DFT results

hexagonal BiAgBa (space group #194) by DFT (PBEsol) → volume of the conventional unit cell (Z = 2) 191.6 Å³
monoclinic Ir2As2TeSe (space group #4) by MS2 → volume of the unit cell 221.7 Å³, number of atoms in the cell 12
rhombohedral KNbO3 (space group R3m) by SevenNet-l3i5 (machine-learned potential) → cell volume (hexagonal axes) 205.3 Å³, number of formula units Z 3
InGa2P3 (space group C2/m) by DFT (PBEsol) → cell volume V 524.2 Å³, number of formula units Z 4
monoclinic In2SbTe5 (space group #12) by r2SCAN+rVV10 → unit cell volume (32 atoms) 1185 Å³
orthorhombic GaAuSc (space group #44) by DFT (r2SCAN) → unit cell volume (Z = 4) 220.2 Å³
rhombohedral AgAsSe (space group #166) by r2SCAN+rVV10 → volume of the unit cell (hexagonal axes, 18 atoms) 437.0 Å³
hexagonal InHfPt2 (space group #194) by DFT (r2SCAN) → conventional cell volume (8 atoms) 148.1 Å³
rhombohedral NaK4At5 (space group #166) by r2SCAN+rVV10 → volume of the unit cell (hexagonal axes) 1321 Å³, number of formula units Z 3
orthorhombic GaY2Ge (space group #38) by DFT (r2SCAN) → unit-cell volume 185.7 Å³, number of atoms in the cell 8
φ-In2Ag (space group #140) by PET-MAD-S 1.6 (machine-learned potential) → conventional cell volume 270.2 Å³, number of formula units Z 4
cubic AlAs by LAK → unit cell volume (8 atoms) 188.3 Å³, volume per atom 23.54 Å³
tetragonal ZnScMg (space group #129) by DFT (r2SCAN) → unit cell volume (Z = 2) 118.8 Å³
monoclinic WSnS4 (space group #10) by r2SCAN+rVV10 → unit cell volume (Z = 1) 127.2 Å³
rhombohedral InScLa2O6 (space group #148) by DFT (PBEsol) → volume of the unit cell (hexagonal axes) 404.0 Å³, number of formula units Z 3
trigonal SrBa2O3 (space group #164) by DFT (r2SCAN) → volume of the conventional unit cell (6 atoms) 119.2 Å³
monoclinic NaSbTe2 (space group #12) by MACE-MPA-0+D3(BJ) (machine-learned potential) → unit cell volume (Z = 2) 241.2 Å³
hexagonal Al3Ga2PdZn3 (space group #189) by DFT (PBEsol) → unit cell volume (9 atoms) 141.1 Å³
orthorhombic NbC2O4 (space group #38) by r2SCAN+rVV10 → cell volume 432.9 Å³, number of formula units Z 4
MnP-type IrSi by DFT (PBEsol) → unit cell volume 111.9 Å³, number of formula units Z 4
orthorhombic SiO2N (space group #36) by DFT (r2SCAN) → cell volume (Z = 8) 409.3 Å³, volume per atom 12.79 Å³
monoclinic V6B3C (space group #12) by DFT (PBEsol) → conventional cell volume 202.0 Å³, number of atoms in the cell 20
orthorhombic PdPtNi4Mn2 (space group #47) by DFT (PBEsol) → unit cell volume 96.43 Å³, number of atoms in the cell 8
orthorhombic W5MoNb2 (space group #71) by OFR2 → cell volume 257.8 Å³, number of formula units Z 2, volume per atom 16.11 Å³